At the HSE06 level, AgCu2Br4 (I-4, No. 82) shows a conventional cell volume (Z = 2) of 391.4 Å³.